Calculated properties

Task: estimate the DFT-r2SCAN result for Sr2EuSbO6 (P21/c).
Answer: volume magnetization μ$_{0M}$ 0.48 T

Q: What does DFT-r2SCAN give for RhAg$_3$Cl$_2$F$_6$ (C2/m)?
A: The volume magnetization μ$_{0M}$ is 0.097 T and the degree of spin polarisation at the Fermi energy is -48 %.

Task: estimate the r2SCAN+rVV10 result for C$_{10}$H$_{12}$Cl$_4$CoN$_2$ (P$\bar{1}$).
Answer: volume magnetization μ$_{0M}$ 0.099 T

Task: estimate the DFT-r2SCAN result for La2Zn2Ge (C2/m).
Answer: volume magnetization μ$_{0M}$ 0.083 T and degree of spin polarisation at the Fermi energy -1 %

Task: estimate the DFT-r2SCAN result for TiUSr$_2$S$_6$ (C2/m).
Answer: volume magnetization μ$_{0M}$ 0.097 T and degree of spin polarisation at the Fermi energy 100 %

Task: estimate the DFT-r2SCAN result for PtSc$_6$As$_2$ (P$\bar{6}$2m).
Answer: volume magnetization μ$_{0M}$ 0.29 T and degree of spin polarisation at the Fermi energy 59 %

Q: What does DFT-r2SCAN give for ZnAg$_2$NaF$_6$ (P2$_1$/c)?
A: The volume magnetization μ$_{0M}$ is 0.090 T and the degree of spin polarisation at the Fermi energy is -100 %.

Task: estimate the DFT-r2SCAN result for Np$_5$Ge$_4$ (P6$_3$/mcm).
Answer: volume magnetization μ$_{0M}$ 1.20 T and degree of spin polarisation at the Fermi energy 39 %

Q: What does DFT-r2SCAN give for MnLa$_2$N$_3$ (P1)?
A: The volume magnetization μ$_{0M}$ is 0.19 T and the degree of spin polarisation at the Fermi energy is 100 %.